Computed values

Al4Ga4P7Sb (Pm, monoclinic) / GFN1-xTB (tight binding) / volume of the conventional unit cell 360.5 Å³ / number of formula units Z 1 / volume per atom 22.53 Å³
NdNiSb2 (neodymium nickel antimonide) (P4/nmm, tetragonal) / PBEsol / unit cell volume 178.9 Å³ / number of atoms in the cell 8
HfZrN2 (hafnium zirconium nitride) (R-3m, rhombohedral) / r2SCAN / volume of the unit cell (hexagonal axes) 142.1 Å³ / number of formula units Z 3 / volume per atom 11.84 Å³
LiTaOsGe (F-43m) / PBEsol / unit cell volume (Z = 4) 225.4 Å³
GeO6TaY (P312, trigonal) / N12 / unit-cell volume (9 atoms) 107.5 Å³
AgRhS2 (silver rhodium sulfide) (R-3m, rhombohedral) / SevenNet-l3i5 (machine-learned potential) / volume of the unit cell (hexagonal axes) 240.1 Å³ / number of atoms in the cell 12 / volume per atom 20.01 Å³
Al3CN2Zr6 (C2/m, monoclinic) / HSE12s / unit cell volume 395.6 Å³ / number of formula units Z 2
Co3F4O2 (P21/c, monoclinic) / r2SCAN+U / unit cell volume (Z = 2) 194.6 Å³
La-Pd-Ag compound La2Pd2Ag3 (C2/m, monoclinic) / r2SCAN / volume of the unit cell 309.4 Å³ / number of atoms in the cell 14 / volume per atom 22.10 Å³
Os-Ta-Ga compound Os2TaGa (Fm-3m, cubic) / r2SCAN / unit cell volume 238.2 Å³ / number of formula units Z 4
Ga3AlAs4 (Amm2) / PBE / cell volume V 382.1 Å³ / number of formula units Z 2 / volume per atom 23.88 Å³
Mn-Ir-Ni compound MnIr6Ni5 (P4/mmm, tetragonal) / PBE / cell volume V 153.4 Å³ / number of atoms in the cell 12
MoRu5Si4 (molybdenum ruthenium silicide) (P4/mmm, tetragonal) / optB88-vdW / volume of the conventional unit cell (Z = 1) 132.1 Å³ / volume per atom 13.21 Å³
CdGe2Na2S6 (Cc, monoclinic) / vdW-DF2 / unit-cell volume 1147 Å³ / number of formula units Z 4 / volume per atom 26.07 Å³
Cd8S3Se3Te2 (P4mm, tetragonal) / rev-vdW-DF2 / cell volume 378.9 Å³ / number of formula units Z 1
rock-salt SrSe (Fm-3m) / PET-OMAD-S (machine-learned potential) / unit cell volume 238.0 Å³ / number of formula units Z 4
ZrTiSe4 (P2/m) / r2SCAN+rVV10 / volume of the unit cell (6 atoms) 143.1 Å³ / volume per atom 23.85 Å³
monoclinic BLiO2 / PBEsol / unit cell volume 148.1 Å³ / number of atoms in the cell 16
YScIn2N4 (I-4m2) / MS0 / unit-cell volume (Z = 2) 207.0 Å³ / volume per atom 12.94 Å³
InCu3O2 (indium copper oxide) (Cmce, orthorhombic) / r2SCAN+rVV10 / volume of the unit cell (Z = 4) 372.3 Å³
TlLiCd3O4 (thallium lithium cadmium oxide) (Cm, monoclinic) / MACE-MPA-0 (machine-learned potential) / conventional cell volume (18 atoms) 288.3 Å³
LiCuTa2O6 (lithium copper tantalum oxide) (R32, rhombohedral) / PBE / unit cell volume (hexagonal axes) 334.1 Å³ / number of atoms in the cell 30 / volume per atom 11.14 Å³
Au2TiF6 (gold titanium fluoride) (P-31m, trigonal) / PET-MAD-S 1.6+D3(BJ) (machine-learned potential) / unit cell volume 120.3 Å³ / number of atoms in the cell 9 / volume per atom 13.36 Å³
CsScS2 (cesium scandium sulfide) (P63/mmc, hexagonal) / SevenNet-l3i5 (machine-learned potential) / volume of the conventional unit cell (8 atoms) 208.8 Å³
ZnAl2SiO6 (P4/mmm) / PBEsol / unit-cell volume (10 atoms) 95.87 Å³
Br3ClK2Pd (Amm2, orthorhombic) / PBEsol / unit cell volume 446.0 Å³ / number of atoms in the cell 14 / volume per atom 31.86 Å³
Ni-Au-Al compound NiAuAl4 (P3m1, trigonal) / PBEsol / volume of the conventional unit cell (6 atoms) 89.68 Å³ / volume per atom 14.95 Å³
YRuIn3 (Pm-3m) / r2SCAN / unit-cell volume (Z = 3) 318.9 Å³ / volume per atom 21.26 Å³
Fe-Ni compound Fe2Ni (Fd-3m, cubic) / PBE / unit cell volume 281.1 Å³ / number of formula units Z 8 / volume per atom 11.71 Å³
Pd4GeSi3 (Pm) / PBE / unit-cell volume (8 atoms) 123.5 Å³ / volume per atom 15.44 Å³
ScBa2BiO6 (scandium barium bismuth oxide) (P4/mmm, tetragonal) / MACE-MPA-0 (machine-learned potential) / cell volume V 155.1 Å³ / number of formula units Z 1
Be3STe2 (Cc, monoclinic) / PET-MAD-S 1.6 (machine-learned potential) / unit-cell volume (Z = 4) 469.5 Å³